DFT results

- chalcopyrite ZnSiAs2 (I-42d), As on Zn's site, in the growth that favours it most: r2SCAN with HSE06 band edges defect formation energy with EF halfway between the VBM and CBM 1.97 eV
- BiI3 (P-31m), Pb on Bi's site, in equilibrium with the phases into which the crystal would decompose: r2SCAN+rVV10 with HSE06 band edges defect formation energy with EF halfway between the VBM and CBM 0.58 eV
- monoclinic ordered Mg₀.₅Cd₀.₅Te (Cm), fluorine replacing tellurium, Wyckoff 2a (0.07, 0, 0.69), at the chemical potential limit that most favors the defect: r2SCAN+rVV10 with HSE06 band edges defect formation energy with EF halfway between the VBM and CBM 1.71 eV
- NASICON-type NaHf₂(AsO₄)₃, hafnium on the sodium site, under the most favorable growth conditions for the defect: r2SCAN with HSE06 band edges defect formation energy with EF halfway between the VBM and CBM 4.13 eV